DFT results

According to r²SCAN, CuEr2P2 (P63/mmc, hexagonal) has a conventional cell volume (10 atoms) of 187.3 Å³.
At the r²SCAN+D3(BJ) level, Se2Ti (R-3m, rhombohedral) shows a unit cell volume (hexagonal axes) of 202.2 Å³ and a number of atoms in the cell of 9.
According to MS0, ZnCd2HgS3Se (Pm) has a volume of the unit cell (8 atoms) of 199.7 Å³.
According to r²SCAN, CaCo3P2 (C2/m, monoclinic) has a unit cell volume (Z = 6) of 473.4 Å³ and a volume per atom of 13.15 Å³.
At the r²SCAN+rVV10 level, Br3GdI3Na3 (Cm, monoclinic) shows a unit cell volume of 678.4 Å³, a number of formula units Z of 2 and a volume per atom of 33.92 Å³.
At the PBEsol+D3 level, HgMg3Te4 (P-43m, cubic) shows a conventional cell volume of 260.6 Å³ and a number of atoms in the cell of 8.
At the DFT-LDA level, HfCo3 (Pm-3m) (remark: doubtful) shows a volume of the unit cell (Z = 1) of 46.77 Å³ and a volume per atom of 11.69 Å³.
At the r²SCAN level, Mg2Al6B2C5 (R-3c) shows a volume of the unit cell (hexagonal axes) of 1027 Å³ and a number of formula units Z of 6.
At the r²SCAN+rVV10 level, Cs2HgS2 (I4/mmm, tetragonal) shows a cell volume of 418.3 Å³, a number of atoms in the cell of 10 and a volume per atom of 41.83 Å³.
According to r²SCAN, Cu9EuSn4 (I4/mcm, tetragonal) has a unit cell volume (Z = 4) of 912.2 Å³.
According to HSE, CdAlCl5 (Immm) has a unit cell volume of 349.7 Å³ and a number of formula units Z of 2.
At the HISS level, In2Ni3Sn (P6/mmm, hexagonal) shows a volume of the conventional unit cell (Z = 1) of 99.91 Å³.
At the PET-OMat-S (machine-learned potential) level, AgCuGa2V4 (Pm, monoclinic) shows a conventional cell volume of 114.6 Å³, a number of formula units Z of 1 and a volume per atom of 14.33 Å³.
At the HSE level, BaHgO2 (R-3m, rhombohedral) shows a volume of the unit cell (hexagonal axes) of 287.0 Å³ and a number of atoms in the cell of 12.
According to GGA-PBEsol, V4Mo3 (R-3m) has a conventional cell volume (hexagonal axes, 21 atoms) of 291.2 Å³.
According to r²SCAN, Mo5Y (Cmcm, orthorhombic) has a volume of the unit cell (Z = 24) of 2652 Å³.
At the GGA-PBEsol level, thortveitite-type O7V2Zn2 shows a unit cell volume of 264.6 Å³ and a number of atoms in the cell of 22.
According to LAK, Au2GaMg (Fm-3m, cubic) has a volume of the conventional unit cell (16 atoms) of 287.4 Å³.
According to r²SCAN+rVV10, Mg3Zr4N7 (C2/m) has a cell volume V (28 atoms) of 319.5 Å³.
At the r²SCAN+rVV10 level, Cl6LiPuSc (P-31c, trigonal) shows a cell volume V of 443.3 Å³ and a number of atoms in the cell of 18.
At the GGA-PBEsol level, Ag2Al4Cu (R3m, rhombohedral) shows a unit cell volume (hexagonal axes) of 324.4 Å³, a number of atoms in the cell of 21 and a volume per atom of 15.45 Å³.
According to r²SCAN, DyN6Sm5 (C2/m, monoclinic) has a unit cell volume (24 atoms) of 380.9 Å³ and a volume per atom of 15.87 Å³.
According to HSE, InSn3C3N (Pm) has a volume of the conventional unit cell (Z = 1) of 126.1 Å³.
According to r²SCAN, CaO2Sr (P4/mmm, tetragonal) has a volume of the conventional unit cell of 62.32 Å³ and a number of formula units Z of 1.
At the MS2 level, GeLi2Zn (F-43m, cubic) shows a cell volume of 222.4 Å³ and a number of formula units Z of 4.
At the r²SCAN+D4 level, As3NS4Br2 (Cm) shows a conventional cell volume (Z = 2) of 533.6 Å³.
According to r²SCAN, IrIn6 (P4/mmm) has a cell volume of 168.3 Å³, a number of atoms in the cell of 7 and a volume per atom of 24.05 Å³.
According to DFT-LDA, Ag2GaLi (Fm-3m, cubic) has a unit-cell volume of 234.2 Å³ and a number of formula units Z of 4.
At the SevenNet-0 (machine-learned potential) level, Ba2CaO12SrZr4 (I4/mmm, tetragonal) shows a cell volume V of 600.1 Å³ and a number of atoms in the cell of 40.
At the MACE-MPA-0+D3(BJ) (machine-learned potential) level, Au2CsO4Rb (Amm2, orthorhombic) (remark: doubtful: it relaxed to a cell whose proportions differ from the given one's by over 8%) shows a cell volume of 369.1 Å³, a number of atoms in the cell of 16 and a volume per atom of 23.07 Å³.
According to DFT-LDA, CaCsF4Rb (I4mm, tetragonal) has a unit cell volume of 264.1 Å³ and a number of atoms in the cell of 14.
At the DFT-LDA level, AgCu4Zr (F-43m, cubic) shows a cell volume V (24 atoms) of 318.2 Å³.